Mg2AgAu (space group P4/mmm) by r2SCAN -> unit cell volume 70.44 Å³, number of formula units Z 1, volume per atom 17.61 Å³
monoclinic NbMo₄WCN₅ (space group Pm) by PBEsol -> unit cell volume (12 atoms) 121.0 Å³
In2AsSb (space group R3m) by PET-OMat-S (machine-learned potential) -> unit cell volume (hexagonal axes) 793.3 Å³, number of formula units Z 6
monoclinic CaCoS₂O₈ (space group C2/m) by r2SCAN -> unit cell volume (Z = 2) 294.5 Å³
orthorhombic CdSb (space group Pbca) by MACE-MPA-0 (a learned potential that was trained on PBE), at its own relaxed structure and not DFT's -> unit cell volume (Z = 8) 485.4 Å³
monoclinic Gd₂Fe₁₂P₇ (space group Pm) by r2SCAN -> unit cell volume 272.6 Å³, number of atoms in the cell 21
trigonal Pt₄Cu₃Al₃ (space group P3m1) by r2SCAN -> unit cell volume 154.0 Å³, number of atoms in the cell 10
orthorhombic Ba₅ZnIn₂ (space group Pbam) by r2SCAN -> unit cell volume (16 atoms) 667.0 Å³, volume per atom 41.69 Å³
Pb4Zr3TiO12 (space group I4mm) by r²SCAN+rVV10 -> unit cell volume (40 atoms) 560.8 Å³
cubic ScIn₃O₆ (space group Ia3̄) by r2SCAN -> unit cell volume (Z = 8) 1028 Å³
orthorhombic Ti₃S (space group Cmcm) by r2SCAN -> unit cell volume (16 atoms) 240.0 Å³
Cs2Pb2BrCl5 (space group I4/mmm) by PET-OMAD-S+D3(BJ) (machine-learned potential) -> unit cell volume 699.7 Å³, number of formula units Z 2, volume per atom 34.99 Å³
monoclinic Ni₂Cu₃ (space group C2/m) by PBEsol -> unit cell volume (Z = 2) 109.6 Å³
orthorhombic Ta₂TiMoP₄ (space group Pmm2) by PBEsol -> unit cell volume (Z = 1) 119.7 Å³
Mg3Pd4In2 (space group P-3m1) by PBEsol -> unit cell volume 150.6 Å³, number of formula units Z 1
tetragonal V₂RhCo (space group P4/mmm) by PET-OMat-S (machine-learned potential) -> unit cell volume (Z = 1) 50.90 Å³, volume per atom 12.73 Å³
rhombohedral MnNiSe₂ (space group R3̄m) by MACE-MPA-0 (machine-learned potential) -> unit cell volume (hexagonal axes) 213.3 Å³, number of atoms in the cell 12
Li5NiO4 (space group Aea2) by r2SCAN -> unit cell volume (Z = 4) 374.4 Å³
monoclinic Gd₁₂BiTa₃O₂₈ (space group C2/m) by r2SCAN -> unit cell volume (88 atoms) 1211 Å³
tetragonal ZrTi₂N₃ (space group I4/mmm) by r2SCAN -> unit cell volume (12 atoms) 125.9 Å³
orthorhombic Mg₄₀CdZn₇N₃₂ (space group Imm2) by r²SCANh -> unit cell volume (160 atoms) 1947 Å³
tetragonal Cs₄Tc₂TeCl₁₀ (space group I4/mmm) by r²SCAN+rVV10 -> unit cell volume 1097 Å³, number of formula units Z 2
triclinic Ba₃SrCu₄O₆ (space group P1) by PBEsol -> unit cell volume (14 atoms) 277.8 Å³
monoclinic AgCuZn₄ (space group C2/m) by HSE06 (remark: doubtful: it relaxed to a cell whose proportions differ from the given one's by over 8%) -> unit cell volume (12 atoms) 174.8 Å³
CsYSiS4 (space group P21) by r²SCAN+rVV10 -> unit cell volume (Z = 2) 370.7 Å³, volume per atom 26.48 Å³
Sn2CdTe3 (space group Fmmm) by r²SCAN+SOC -> unit cell volume 741.2 Å³, number of formula units Z 4
monoclinic LiCa₂La₃Co₃Cu₃ (space group C2) by PET-OMat-S (machine-learned potential) -> unit cell volume 521.0 Å³, number of atoms in the cell 24
hexagonal CsAlSi (space group P6₃/mmc) by PBEsol -> unit cell volume (6 atoms) 189.9 Å³, volume per atom 31.64 Å³
orthorhombic KNi₄Se₂ (space group Cmmm) by PBE -> unit cell volume (Z = 2) 244.4 Å³
cubic Li₄Mg₃Bi (space group Im3̄m) by PET-OMat-S (machine-learned potential) -> unit cell volume (16 atoms) 327.1 Å³
monoclinic Cs₂BaSn₂Se₄ (space group C2/m) by r²SCAN+rVV10 -> unit cell volume 641.9 Å³, number of formula units Z 2
half-Heusler TiCoSb by MACE-MPA-0+D3(BJ) (machine-learned potential) -> unit cell volume 197.3 Å³, number of formula units Z 4, volume per atom 16.44 Å³